Simulation summary

r2SCAN+SOC gives cubic perovskite SrFeO3 (Pm-3m) a magnetic moment per formula unit of 3.87 μB.
r²SCAN gives AgMnSe2 (silver manganese selenide) (P3m1) a magnetic moment of 4.0 μB per formula unit.
r²SCAN gives Ce3Ga intermetallic (Pm-3m) a total magnetic moment per formula unit of 3.97 μB.
r²SCAN gives MgBiSbO6 (P42nm) a total spin moment of 0.00 μB/formula unit.
r²SCAN predicts that NaCuHfSe3 (Pnma) has a magnetic moment of 0.00 μB/formula unit.
r2SCAN+rVV10 predicts that AuSbO (Imma) has a total magnetic moment of 0.00 μB/formula unit.
r²SCAN predicts that TcTa3ThY11O28 (P2) has a magnetic moment of 0.00 μB per formula unit.
r²SCAN gives La5Ge2As (I4/mcm) a total magnetic moment of 0.00 μB per formula unit.
r²SCAN gives Pb3BiIr4O14 (lead bismuth iridium oxide) (C2/m) (remark: the magnetic order is undecided) a total magnetic moment of 0.61 μB/formula unit.
r²SCAN predicts that Ba5Ge2N6 (P212121) has a magnetic moment per formula unit of 0.00 μB.
r²SCAN predicts that V2ScSr2TlO10 (P-1) has a total spin moment of 0.00 μB per formula unit.
PBEsol gives KPt2O4 (potassium platinum oxide) (I41/a) a net magnetic moment of 0.00 μB per formula unit.
r²SCAN gives Co3Pt5 intermetallic (Cmmm) a magnetic moment of 8.22 μB/formula unit.
r²SCAN gives Mg2Zn2PBr5 (P21/m) a total magnetic moment of 0.00 μB per formula unit.
PBEsol gives Ti6Ga2C (titanium gallium carbide) (P4/mmm) a magnetic moment of 0.00 μB/formula unit.
HSE06 gives Ru3Co3Ni intermetallic (I4mm) (remark: doubtful: the run may have ended in a false, metastable or unconverged electronic or spin state; another spin order may be lower) a M_tot of 9.71 μB per formula unit.
r2SCAN+U+rVV10 gives Na2FeO4 (sodium iron oxide) (Cmcm) a magnetic moment of 0.00 μB/formula unit.
r²SCAN predicts that Ba3FeWN5 (barium iron tungsten nitride) (Pnma) has a magnetic moment per formula unit of 0.00 μB.
r²SCAN gives Li2MnN2 (lithium manganese nitride) (Ibam) a total magnetic moment of 0.00 μB per formula unit.
r²SCAN predicts that CuRaBS3 (C2/m) has a magnetic moment of 0.00 μB/formula unit.
r²SCAN gives OsPt3Si4 (osmium platinum silicide) (Pm) a magnetic moment per formula unit of 0.00 μB.
r²SCAN gives ZnAlCrS4 (zinc aluminum chromium sulfide) (P3m1) (remark: the magnetic order is undecided) a magnetic moment of 3.00 μB per formula unit.
HSE06 gives cubic Laves phase Pt2La a total spin moment per formula unit of 0.14 μB.
optB86b-vdW gives Cu2Te3 (copper telluride) (C2/m) a magnetic moment per formula unit of 0.00 μB.
r2SCAN+U predicts that Ni16CrSi7O32 (P-43m) (remark: the magnetic order is undecided) has a total magnetic moment of 14.0 μB/formula unit.
r²SCAN gives Zr8C4N3 (C2/m) a net magnetic moment of 0.00 μB/formula unit.
r2SCAN+rVV10 predicts that ZrBr (zirconium bromide) (P3m1) (remark: the magnetic order is undecided) has a magnetic moment per formula unit of 0.1 μB.
r2SCAN+rVV10 gives NaPt2S3 (sodium platinum sulfide) (R-3m) a magnetic moment per formula unit of 0.00 μB.
r2SCAN+D4 predicts that HI (C2/c) has a magnetic moment per formula unit of 0.00 μB.
HSE06 predicts that Ag2InAlO4 (silver indium aluminum oxide) (P-3m1) has a total magnetic moment of 0.00 μB per formula unit.
r2SCAN+rVV10 gives Sc3Bi2Te (scandium bismuth telluride) (C2/m) a net magnetic moment of 0.00 μB per formula unit.
r²SCAN predicts that Co3PtNi2 intermetallic (P3m1) (remark: another spin order may be lower) has a total magnetic moment of 7.18 μB/formula unit.